Simulation summary

[DFT (r2SCAN)] PtIr2La5 in Cmcm: energy of formation = -0.8 eV/atom
[DFT (r2SCAN)] Sc4C5 in Pbam: energy of formation = -0.5 eV/atom
[MACE-MPA-0 (machine-learned potential)] InCuLu in P-62m: energy of formation = -0.4 eV/atom
[hybrid DFT (HSE06)] CoSBr in C2/m (remark: doubtful: it includes the strain energy of another functional's geometry): energy of formation = -0.5 eV/atom
[r2SCAN+U+rVV10] TlMoBr6 in P-1: energy of formation = -0.7 eV/atom
[HSE06+D3] C4H2O2N4Se9 in C2: energy of formation = 0.2 eV/atom
[DFT (r2SCAN)] Ni2SmSb2 in P4/nmm: energy of formation = -0.7 eV/atom
[DFT (r2SCAN)] TiPt2 in I4/mmm: energy of formation = -0.9 eV/atom
[DFT (r2SCAN)] LaLiOS in P4/nmm: energy of formation = -2.7 eV/atom
[DFT (r2SCAN)] Mn8Cd4Se3S9 in P-4m2: energy of formation = -1.0 eV/atom
[DFT (r2SCAN)] Y3CSe in C2/c: energy of formation = -1.1 eV/atom
[PET-OMAD-S (machine-learned potential)] HfSc2Ge2 in P4/mbm: energy of formation = -0.8 eV/atom
[r2SCAN+rVV10] ferroelectric Al2BaO4: energy of formation = -3.4 eV/atom; vs experiment: Al2BaO4 (hexagonal, P63): formation enthalpy = -3.4412 eV/atom (298 K)
[r2SCAN+D4] AlScO3 perovskite: energy of formation = -3.6 eV/atom
[r2SCAN+rVV10] Rh3Ta in P63/mmc (remark: doubtful: it includes the strain energy of another functional's geometry): energy of formation = -0.6 eV/atom
[DFT (r2SCAN)] Pu2CuCsS4 in Cmcm: energy of formation = -1.8 eV/atom
[SCAN+rVV10] pyrochlore Hf2Lu2O7 in Fd-3m: energy of formation = -3.9 eV/atom
[r2SCAN+rVV10] Ra2OBrF in P3m1: energy of formation = -3.1 eV/atom
[r2SCAN+rVV10] L21 AlHfPd2: energy of formation = -0.8 eV/atom
[DFT (r2SCAN)] BaGe2Te3 in P-3m1: energy of formation = -0.6 eV/atom
[DFT (r2SCAN)] Cs2TcF7 in C2/c: energy of formation = -2.7 eV/atom
[DFT (r2SCAN)] M'-fergusonite TaErO4: energy of formation = -3.6 eV/atom
[r2SCAN+rVV10] CdCu2S2 in P-3m1: energy of formation = -0.4 eV/atom
[SCAN+rVV10] V2MgO2F8 in C2/m: energy of formation = -3.1 eV/atom
[DFT (r2SCAN)] VGa in P21/m: energy of formation = -0.3 eV/atom
[hybrid DFT (HSE06)] Mn5MgO8 in I-4m2: energy of formation = -2.1 eV/atom
[DFT (r2SCAN)] ScYNaKS4 in P2/m: energy of formation = -2.1 eV/atom
[DFT-PBEsol] Cr2Ir2CoNi in P-1, 2 + 2 superlattice: energy of formation = -0.2 eV/atom
[DFT (r2SCAN)] CaAsP in C2: energy of formation = -0.9 eV/atom
[HSEsol] Ti3La4O12 in R-3: energy of formation = -3.6 eV/atom
[DFT (r2SCAN)] La2MgIr2 in Immm: energy of formation = -0.7 eV/atom
[optPBE-vdW] Ni2CoFe in I4/mmm: energy of formation = -0.1 eV/atom